r2SCAN gives Mg1 Ni2 Sn2 Ti1 [R3m, no. 160] a calculated band gap Eg of 0.00 eV.
r2SCAN predicts that Cu1 O14 S2 Tb2 Te2 [P-1, no. 2] (for T = 300 K) has a κL ∥ a (within one 100 nm grain) of 2.2 W/(m K), a lattice contribution to the thermal conductivity along b within one grain of size 100 nm of 1.4 W/(m K) and a lattice contribution to the thermal conductivity along c within one grain of size 100 nm of 1.6 W/(m K).